Computed values

* CuInBi (P6₃mc, hexagonal): HISS unit cell volume 142.8 Å³, number of atoms in the cell 6
* Na₂Zn₂AsP (P-6m2, hexagonal): DFT-HSE06 volume of the unit cell 127.1 Å³, number of formula units Z 1